Compound	Theory	Remark	Result
monoclinic digallium trisulfide	DFT (r2SCAN)	-	max. EO coefficient rij 4.32 pm/V; maximum electro-optic figure of merit n³r 56.2 pm/V; maximum electro-optic figure of merit n³r/ε (ε along the field) 5.02 pm/V
largely disordered Ti3Sc on amorphous Al2O3 with 2 O/nm² between them	r²SCAN with HSE06 band edges	a learned potential made the glass; doubtful	hole barrier height 4.992 eV